{"compound": "orthorhombic WRuNi2", "space_group": "Cmmm", "method": "HSE06", "unit cell volume (8 atoms) [Å³]": 98.80}
{"compound": "orthorhombic Pb2OIF", "space_group": "Cmme", "method": "r2SCAN", "volume of the conventional unit cell [Å³]": 481.4, "number of formula units Z": 4}
{"compound": "tetragonal V7Cr", "space_group": "I4/mmm", "method": "PBEsol", "cell volume [Å³]": 202.9, "number of formula units Z": 2}
{"compound": "hexagonal Ni3Sn", "space_group": "P63/mmc", "method": "PBEsol", "volume of the unit cell [Å³]": 99.36, "number of formula units Z": 2, "volume per atom [Å³]": 12.42}
{"compound": "Ca2GaPN4", "space_group": "I-4", "method": "r2SCAN", "cell volume V (16 atoms) [Å³]": 198.1}
{"compound": "cubic Mg2Sc6C", "space_group": "Fm-3m", "method": "r2SCAN", "unit cell volume [Å³]": 788.9, "number of formula units Z": 4, "volume per atom [Å³]": 21.91}
{"compound": "monoclinic Mg4BAsSe4", "space_group": "Cm", "method": "r2SCAN+rVV10", "cell volume V [Å³]": 406.8, "number of atoms in the cell": 20}
{"compound": "monoclinic AgInZrSe3", "space_group": "P21/m", "method": "r2SCAN", "unit-cell volume (Z = 2) [Å³]": 307.5, "volume per atom [Å³]": 25.62}